r2SCAN+rVV10 with HSE06 band edges gives Fm-3m NdTe(100) on I-42d AgAlTe2(110) (remark: this method failed a lab check: a barrier's change between two metals on one substrate; 4f levels left out) a Schottky barrier to the conduction band of 0.67 eV and a Schottky barrier to the valence band of 1.29 eV.